Compound, Space group, Theory, Remark, Result
Sn2Ge5Si, P1, DFT-LDA, -, cell volume 200.4 Å³; number of formula units Z 1
ZrCl4, P2/c, optB88-vdW, -, cell volume (10 atoms) 271.3 Å³
Mo3Se2S4, Cmcm, r2SCAN+rVV10, -, cell volume 682.9 Å³; number of formula units Z 4
V2MoP3, R32, PET-OMAD-S (machine-learned potential), -, cell volume (hexagonal axes) 239.4 Å³; number of formula units Z 3
ferroelectric LiNbO3, R3c, SevenNet-0+D3(BJ) (machine-learned potential), -, cell volume (hexagonal axes) 322.8 Å³; number of formula units Z 6
calcium zinc oxide CaZnO2, P4/mmm, MACE-MPA-0 (machine-learned potential), -, cell volume 50.13 Å³; number of formula units Z 1
calcium cobalt nickel arsenide CaCoNiAs2, I-4m2, DFT (PBEsol), -, cell volume 159.3 Å³; number of formula units Z 2
potassium vanadium antimonide K7VSb4, Pmn2_1, DFT (PBE), -, cell volume (24 atoms) 932.2 Å³; volume per atom 38.84 Å³
L12 CrPd3, -, r2SCAN meta-GGA, not the ground state, cell volume (Z = 1) 58.93 Å³
Pt2GeSi, Pmn2_1, DFT (PBEsol), -, cell volume 124.2 Å³; number of formula units Z 2; volume per atom 15.53 Å³
Ti3Mo2Zn, P4/mmm, TPSS, -, cell volume (6 atoms) 93.28 Å³
gadolinium zirconium boride GdZr2B6, P6/mmm, r2SCAN meta-GGA, -, cell volume (9 atoms) 98.46 Å³
hafnium aluminum germanide Hf3Al2Ge2, Immm, DFT (PBEsol), -, cell volume 249.1 Å³; number of formula units Z 2
francium rubidium niobium telluride Fr2RbNbTe4, I-42m, PET-MAD-S 1.6 (machine-learned potential), -, cell volume (16 atoms) 771.0 Å³
gamma-TiAl, P4/mmm, RPBE, -, cell volume 33.26 Å³; number of atoms in the cell 2
cadmium tin selenide Cd3SnSe4, P4/mmm, PET-OMAD-S (machine-learned potential), -, cell volume 186.0 Å³; number of atoms in the cell 8
MnFeNi, I4mm, DFT (PBEsol), doubtful, cell volume 62.44 Å³; number of formula units Z 2
mercury palladium iridium telluride Hg3Pd2Ir3Te6, Cmcm, r2SCAN meta-GGA, -, cell volume 1354 Å³; number of formula units Z 4
Pb2SSe, R-3m, DFT (PBEsol), -, cell volume (hexagonal axes) 323.5 Å³; number of formula units Z 3; volume per atom 26.96 Å³
AuHgGa2 intermetallic, Cmcm, PET-OMat-S (machine-learned potential), -, cell volume (Z = 4) 331.0 Å³
ordered In0.5Al0.5P, P-4m2, HISS+SOC, -, cell volume 181.0 Å³; number of atoms in the cell 8; volume per atom 22.62 Å³
Cu5Cr2O10, P-1, r2SCAN+U, -, cell volume (17 atoms) 201.4 Å³
rubidium potassium sodium arsenide RbKNa4As2, R-3m, r2SCAN meta-GGA, -, cell volume (hexagonal axes) 611.3 Å³; number of formula units Z 3
MgCrTeO6, P312, mBEEF, -, cell volume (9 atoms) 97.90 Å³; volume per atom 10.88 Å³
Mg17Al12, I-43m, r2SCAN meta-GGA, -, cell volume 1139 Å³; number of atoms in the cell 58
PbCd6S3Se4, R3m, DFT (PBEsol), -, "cell volume (hexagonal axes, 42 atoms) 923.3 Å³; volume per atom 21.98 Å³"
rock-salt PbTe, Fm-3m, HSEsol, -, cell volume (Z = 4) 267.4 Å³
magnesium titanium nitride MgTi2N3, P-3m1, DFT (PBEsol), -, cell volume (6 atoms) 57.12 Å³; volume per atom 9.520 Å³
trigonal Y2O2S, -, DFT (PBE), doubtful, cell volume (Z = 1) 82.95 Å³
calcium platinum silicide CaPt4Si12, Im-3, r2SCAN meta-GGA, -, cell volume (Z = 2) 585.5 Å³; volume per atom 17.22 Å³
potassium niobium oxide K3NbO8, I-42m, MACE-MPA-0 (machine-learned potential), -, cell volume (24 atoms) 391.1 Å³
LiTiPdTl intermetallic, F-43m, BEEF-vdW, -, cell volume (16 atoms) 271.1 Å³; volume per atom 16.95 Å³